* ThNi2Sn2 [P4/nmm]: DFT-r2SCAN total magnetization per formula unit 0.00 μ_B
* Cu2CoGaSe4 [I-42m]: DFT-HSE06 (remark: another spin order may be lower) total spin moment per formula unit 2.02 μB